formula  symmetry  method  result  experiment
CrSnSe2  P1  r2SCAN  E_above_hull 117 meV atom⁻¹; cohesive energy 3.47 eV/atom; density ρ 5.45 g/cm³; DFT+SOC formation energy -0.513 eV/atom  -
FePTe  P2_1/c, no. 14  r2SCAN  E_above_hull 74 meV atom⁻¹; cohesive energy 3.67 eV/atom; density ρ 7.16 g/cm³; DFT+SOC formation energy -0.221 eV/atom  -
palladium pyrophosphate (Pd2P2O7)  C2/m, no. 12  r2SCAN  E_above_hull 46 meV atom⁻¹; cohesive energy 4.76 eV/atom; density ρ 4.60 g/cm³  -
orthorhombic lithium thioindate  -  r2SCAN  E_above_hull 0.0 meV atom⁻¹; cohesive energy 3.61 eV/atom; density ρ 3.37 g/cm³  density = 3.44 g/cm³ (single crystal, annealed, rose-coloured)